Simulation summary

Crystal	Symmetry	Theory	Remark	Result	experimental value
SrNi3O4 (strontium nickel oxide)	#65	PBEsol+U	-	electronic density of states near the Fermi level (within about 0.2 eV) 0.433 states/eV per atom; degree of spin polarisation around EF -99.99 %; largest local magnetic moment (spin contribution) 1.324 Bohr magnetons	-
Ti4MoBi intermetallic	#12	DFT-r2SCAN	-	mean atoms-in-molecules (AIM) basin volume for Ti 13.9 Å3; mean atoms-in-molecules (AIM) basin volume for Mo 23.4 Å3; mean atoms-in-molecules (AIM) basin volume for Bi 27.6 Å3	-
GdRuRhGe2 (gadolinium ruthenium rhodium germanide)	#119	DFT-HSE06	-	calculated bandgap energy 0.00 eV	-
P4/mmm BaNb4O6(001) on I4mm Pb2ZrTiO6(110) [perovskite (100)]	-	r2SCAN+rVV10 with HSE06 band edges	this method failed a lab check: a barrier's change between two metals on one substrate	ΦBp 2.65 eV	-
RuGa2	Fddd	r2SCAN0	-	calculated bandgap energy 1.34 eV	band gap = 0.42 eV
Cs2GeI2Br4	#139	r2SCAN+rVV10	-	mean Bader charge on cesium atoms 0.84 e; mean Bader charge on germanium atoms 1.30 e; mean Bader charge on iodine atoms -0.40 e; mean Bader charge on bromine atoms -0.55 e	-
CaAgCuSi2 (calcium silver copper silicide)	#119	DFT-r2SCAN	-	formation enthalpy -0.33 eV/atom	-
SnSbAs2	#8	r2SCAN+rVV10	-	Sn 5s projected DOS at the Fermi level (states/eV per Sn atom) 0.15; Sn 5p projected DOS at the Fermi level (states/eV per Sn atom) 0.24; Sb 5s projected DOS at the Fermi level (states/eV per Sb atom) 0.085; Sb 5p projected DOS at the Fermi level (states/eV per Sb atom) 0.31; As 4s projected DOS at the Fermi level (states/eV per As atom) 0.040; As 4p projected DOS at the Fermi level (states/eV per As atom) 0.32	-